Calculated properties

Al3PSb2 [I-4m2] by PET-OMAD-S+D3(BJ) (machine-learned potential) => cell volume 301.6 Å³, number of formula units Z 2
Li₄CuNBrCl [Imm2] by r²SCAN => unit cell volume 262.2 Å³, number of formula units Z 2
γ′-Cu₃Al by r²SCAN => unit cell volume 96.47 Å³, number of formula units Z 2, volume per atom 12.06 Å³
Rb3NbTe4 [I-42m] by GGA-PBE => volume of the conventional unit cell 917.4 Å³, number of atoms in the cell 16
BaSr₂LaRuZnO₈ [Amm2] by GGA-PBEsol => cell volume V (28 atoms) 393.1 Å³
fcc elemental gallium by r2SCAN+rVV10 => volume of the conventional unit cell 70.20 Å³, number of atoms in the cell 4, volume per atom 17.55 Å³
ordered Sb₂Te₀.₅Se₂.₅ [P2₁/c] by r2SCAN+rVV10 => unit cell volume (40 atoms) 1190 Å³
hexagonal nickel monotelluride by MACE-MPA-0 (machine-learned potential) => unit cell volume 74.96 Å³, number of formula units Z 2
Ca₃BN₃ [P4/mmm] by SevenNet-l3i5 (machine-learned potential) => unit cell volume (Z = 1) 104.2 Å³
Al3In5N8 [Cm] by PET-OMat-S (machine-learned potential) => unit cell volume 441.7 Å³, number of formula units Z 2
CuIrO₄ [Cmmm] by r²SCAN => unit cell volume (12 atoms) 122.6 Å³
AcNi2Ir3 [P6/mmm] by r²SCAN => unit-cell volume (Z = 1) 100.1 Å³
MgAl [Pmma] by r²SCAN => conventional cell volume (Z = 2) 75.24 Å³
Sr2Ca2As2O [I4/mmm] by r²SCAN => conventional cell volume (14 atoms) 343.7 Å³
BaNiH3 [Pm-3m] by r²SCAN => unit cell volume 56.70 Å³, number of atoms in the cell 5
ScZrCdZn [P4mm] by r²SCAN => unit-cell volume (4 atoms) 79.84 Å³